Calculated properties

r2SCAN with spin-orbit coupling predicts that monoclinic CsPdPtSe₃ [C2/m, no. 12] has an electronic band gap Eg at the r²SCAN+SOC level of 1.14 eV.
r2SCAN with spin-orbit coupling gives monoclinic SbTeI (antimony telluroiodide) [C2/m, no. 12] an electronic band gap Eg at the r²SCAN+SOC level of 0.83 eV. In experiments on SbTeI (phase not stated), the optical gap is 1.28 eV (in the basal plane, light polarised E perpendicular to c).
r2SCAN with spin-orbit coupling predicts that half-Heusler lithium zinc antimonide has an electronic band gap Eg at the r²SCAN+SOC level of 0.97 eV.
r2SCAN with spin-orbit coupling gives senarmontite (diantimony trioxide) an electronic band gap Eg at the r²SCAN+SOC level of 3.39 eV. In experiments on it, the band gap is 4.2 eV (senarmontite).